crystal	space group	theory	result
AgGaSe4Sn	#82	r2SCAN+rVV10 and r2SCAN	average ħω_LO 23 meV
Pr3Ni	Pnma	r2SCAN	ρ 6.74 g/cm³; ΔE vs. competing phases -4 meV atom⁻¹; DOS(EF) 0.94 per eV per atom